* K2MgS2 [Ibam]: r2SCAN+rVV10 unit cell volume (20 atoms) 541.8 Å³
* fluorite-type nickel disilicide: PET-MAD-S 1.6 (machine-learned potential) unit cell volume (12 atoms) 154.8 Å³
* ZrRu2SiGe [I4mm]: MS-PBEl unit cell volume (10 atoms) 160.2 Å³
* Co2NiSi6 [I4/mmm]: PET-OMAD-S (machine-learned potential) unit cell volume (18 atoms) 226.6 Å³